Computed values

When Co₅Zn₈ (space group #217) is calculated with PET-OMat-S (machine-learned potential), the unit-cell volume (Z = 4) is 665.2 Å³.
We ran SCAN on BaPt (space group #194) and found that its cell volume is 121.1 Å³ and its number of atoms in the cell is 4.
We ran MACE-MPA-0 (machine-learned potential) on Pd₅Te (space group #65) and found that its conventional cell volume is 196.4 Å³, its number of formula units Z is 2 and its volume per atom is 16.37 Å³.
We ran r2SCAN+rVV10 on Dy₃Rh₂In₃ (space group #189) and found that its unit-cell volume is 177.4 Å³ and its number of atoms in the cell is 8.
When MgHfN₂ (space group #156) is calculated with HSE06, the unit cell volume (Z = 1) is 49.65 Å³.
We ran optB88-vdW on anatase (titanium(IV) oxide) and found that its unit cell volume is 139.1 Å³ and its number of formula units Z is 4.
We ran PBEsol on Na₂Li₂SrP₂ (space group #166) and found that its volume of the conventional unit cell (hexagonal axes) is 429.7 Å³ and its number of formula units Z is 3.
When LaPd2Pt (space group P4/mmm) is calculated with r2SCAN+rVV10, the cell volume V (4 atoms) is 73.28 Å³.
We ran PET-OMAD-S (machine-learned potential) on Sc₂SeS (space group #123) and found that its volume of the conventional unit cell is 73.39 Å³ and its number of formula units Z is 1.
When Ni₄Pt₄Cu₃In₄Sn₄ (space group #38) is calculated with r2SCAN, the volume of the unit cell is 639.5 Å³ and the number of formula units Z is 2.
When Sc₆Bi₂SbS₃ (space group #12) is calculated with PET-OMat-S (machine-learned potential), the unit-cell volume (24 atoms) is 525.6 Å³ and the volume per atom is 21.90 Å³.
When Zn₄TeSe₃ (space group #160) is calculated with PBE+U, the unit cell volume (hexagonal axes) is 592.4 Å³ and the number of formula units Z is 3.
We ran GFN1-xTB (tight binding) on Ti₅SnC₆ (space group #12) and found that its unit cell volume (24 atoms) is 228.7 Å³ and its volume per atom is 9.529 Å³.
We ran r2SCAN on CsAu₃Se₂ (space group #164) and found that its unit cell volume is 188.9 Å³, its number of formula units Z is 1 and its volume per atom is 31.49 Å³.
We ran r2SCAN+rVV10 on SnSeS (space group #62) and found that its volume of the unit cell (Z = 4) is 290.4 Å³.
When AlCu (space group #187) is calculated with PET-MAD-S 1.6 (machine-learned potential), the unit-cell volume (2 atoms) is 26.63 Å³ and the volume per atom is 13.32 Å³.
When NaLa20Ag3S32 (space group I-4) is calculated with r2SCANh, the cell volume is 2666 Å³ and the number of atoms in the cell is 112.
We ran r2SCAN on Fe2Ni (space group P-3m1) and found that its volume of the conventional unit cell (Z = 1) is 34.59 Å³.
When UAs (space group Fm-3m) is calculated with MACE-MPA-0 (machine-learned potential), the unit cell volume is 193.1 Å³ and the number of atoms in the cell is 8.
When MnP-type rhodium monosilicide is calculated with r2SCAN, the unit cell volume is 109.3 Å³ and the number of formula units Z is 4.
We ran vdW-DF-cx on NbCo₂ (space group #71) and found that its unit cell volume (6 atoms) is 75.72 Å³ and its volume per atom is 12.62 Å³.
We ran r2SCAN+U on CrVO₃ (space group #161) and found that its unit cell volume (hexagonal axes) is 297.6 Å³ and its number of formula units Z is 6.
When K₂V₂OF₁₀ (space group #13) is calculated with PBE+U, the conventional cell volume (30 atoms) is 500.4 Å³.
When KZnHfF₇ (space group #63) is calculated with PBE, the unit-cell volume (40 atoms) is 588.4 Å³.